{"compound": "triclinic As2Se2Cl", "space_group": "P-1", "method": "r2SCAN+rVV10", "As–Cl nearest-neighbor distance [Å]": 2.23, "As–Se nearest-neighbor distance [Å]": 2.37}
{"compound": "monoclinic C4H12Cl4S2Zr", "space_group": "Cc", "method": "r2SCAN+rVV10", "C–H nearest-neighbor distance [Å]": 1.09, "C–S nearest-neighbor distance [Å]": 1.80, "Zr–Cl nearest-neighbor distance [Å]": 2.37}
{"compound": "monoclinic KAlP4O12", "space_group": "C2/m", "method": "DFT-r2SCAN", "P–O nearest-neighbor distance [Å]": 1.47, "Al–O nearest-neighbor distance [Å]": 1.86, "K–O nearest-neighbor distance [Å]": 2.76}
{"compound": "rhombohedral Bi6TeO12", "space_group": "R-3", "method": "DFT-r2SCAN", "Te–O nearest-neighbor distance [Å]": 1.94, "Bi–O nearest-neighbor distance [Å]": 2.17}